First-principles data

Ca2Zn15In2 (R-3m) by DFT (r2SCAN) → volume of the conventional unit cell (hexagonal axes, Z = 3) 956.5 Å³, volume per atom 16.78 Å³
Zn2SnSiAs4 (I-4) by hybrid DFT (HSE06) → volume of the conventional unit cell 376.7 Å³, number of formula units Z 2
NbS2 (R3m) by DFT (LDA) → unit cell volume (hexagonal axes) 319.2 Å³, number of formula units Z 6, volume per atom 17.73 Å³
Ce5Si3 (I4/mcm) by DFT (r2SCAN) → cell volume 799.7 Å³, number of formula units Z 4, volume per atom 24.99 Å³
Rb2NbMnF6 (Fm-3m) by DFT (r2SCAN) → unit cell volume (Z = 4) 639.1 Å³, volume per atom 15.98 Å³
C3H6N6O5 (P21/c) by rVV10 → volume of the conventional unit cell 765.6 Å³, number of formula units Z 4
Sr2Ca(AsO4)2 (R-3m) by DFT (r2SCAN) → unit cell volume (hexagonal axes) 528.1 Å³, number of formula units Z 3
CuGa2AsSe2 (Cm) by HSE06+D3 → volume of the conventional unit cell (12 atoms) 259.0 Å³, volume per atom 21.58 Å³
hexagonal close-packed Ir by GFN1-xTB (tight binding) → unit cell volume 30.80 Å³, number of atoms in the cell 2
Zr5Sb4 (P63/mcm) by DFT (r2SCAN) → conventional cell volume 400.5 Å³, number of atoms in the cell 18
MgNbCu4 (F-43m) by hybrid DFT (HSE06) → volume of the conventional unit cell 335.8 Å³, number of atoms in the cell 24
TiN by optB88-vdW → unit cell volume (8 atoms) 76.51 Å³